Computed values

LaY2InN (P4/mmm) was studied in r2SCAN (remark: doubtful: the cell and its end members may not have kept one structure), where its mixing enthalpy with respect to Pm-3m La3InN and Pm-3m Y3InN equals 44.26 meV atom⁻¹.